Simulation summary

At the r2SCAN+U+rVV10 level, Cu5Al5GeO12 (P2/m) shows a unit cell volume of 237.1 Å³ and a number of formula units Z of 1. At the r2SCAN meta-GGA level, the aluminum chromium oxide AlCrO3 (R-3) shows a conventional cell volume (hexagonal axes) of 272.4 Å³ and a number of atoms in the cell of 30. According to r2SCAN meta-GGA, the zirconium beryllium silicide Zr2Be3Si (Fmmm) has a conventional cell volume of 673.9 Å³, a number of formula units Z of 8 and a volume per atom of 14.04 Å³. According to rVV10, Sn (tin) (I41/amd) has a cell volume of 149.4 Å³ and a number of atoms in the cell of 4.